formula, symmetry, case, theory, remark, result
La2Pt2Ga, Cmmm, -, r²SCAN, -, ΔEf -1.10 eV atom⁻¹
Ag₃K₃As₂, #166, "Se on the As site, at the chemical potential limit most favorable to the defect", r2SCAN+rVV10 with HSE06 band edges, further charges may be stable, ΔEf(q = +1) with the Fermi energy at the VBM 0.05 eV; ΔEf(q = -1) with the Fermi energy at the VBM 3.60 eV
garnet-type In₂Ca₃Si₃O₁₂, -, "neutral Si vacancy, Si-rich conditions", r²SCAN, -, E_form 13.94 eV
AlZnScGe₂, #156, -, r²SCAN, -, cell volume per atom 18.9 Å³ per atom
RhPtF₆, #2, -, r²SCAN, -, Pt-projected mean phonon frequency 159 cm^-1; Rh-projected mean phonon frequency 254 cm^-1; F-projected mean phonon frequency 333 cm^-1
LaNi5Ge3, Cmcm, interstitial S, r²SCAN, -, binding energy for single-S insertion -0.81 eV; change in cell volume induced by one extra sulfur atom 18.2 Å^3; change in the cell's net magnetic moment due to a single sulfur interstitial 0.00 Bohr magnetons
TlAsCl₄, #14, -, r2SCAN+rVV10, -, distance to the convex hull 33 meV/atom; atomisation energy per atom 2.76 eV atom⁻¹; density 4.07 g/cc; heat of formation with spin-orbit effects included -0.951 eV atom⁻¹
Ga₂Pt₂Ba₃, #71, -, r²SCAN, -, reflectivity (450 nm) 45 %; reflectivity (550 nm) 46 %; reflectivity (633 nm) 50 %; reflectivity (650 nm) 51 %